Calculated properties

1. ScGeSi (space group Cmcm): r2SCAN, quasi-harmonic to first order, at constant pressure, with the electrons' part, if any constant-pressure heat capacity C_p at 300 K computed with the r2SCAN functional 70.2 J/(mol K)
2. orthorhombic GdScO3: r2SCAN, quasi-harmonic to first order, at constant pressure, with the electrons' part, if any constant-pressure heat capacity C_p at 300 K computed with the r2SCAN functional 101.0 J/(mol K)
3. hexagonal Mo4GaAlC2 (space group P-6m2): r2SCAN, quasi-harmonic to first order, at constant pressure, with the electrons' part, if any constant-pressure heat capacity C_p at 300 K computed with the r2SCAN functional 171.2 J/(mol K)
4. orthorhombic CaNdAl3O7 (space group Cmm2): r2SCAN, quasi-harmonic to first order, at constant pressure, with the electrons' part, if any constant-pressure heat capacity C_p at 300 K computed with the r2SCAN functional 214 J/(mol K)
5. monoclinic LaBeB3O7 (space group Pc): r2SCAN, quasi-harmonic to first order, at constant pressure, with the electrons' part, if any constant-pressure heat capacity C_p at 300 K computed with the r2SCAN functional 160 J/(mol K)
6. orthorhombic Hf7Cu10 (space group Cmce): r2SCAN, quasi-harmonic to first order, at constant pressure, with the electrons' part, if any constant-pressure heat capacity C_p at 300 K computed with the r2SCAN functional 420 J/(mol K)
7. rhombohedral Mn3Co3Ga2 (space group R3m): r2SCAN, quasi-harmonic to first order, at constant pressure, with the electrons' part, if any constant-pressure heat capacity C_p at 300 K computed with the r2SCAN functional 188.0 J/(mol K)
8. orthorhombic MnNiAl2 (space group Pmma): r2SCAN, quasi-harmonic to first order, at constant pressure, with the electrons' part, if any constant-pressure heat capacity C_p at 300 K computed with the r2SCAN functional 91.6 J/(mol K)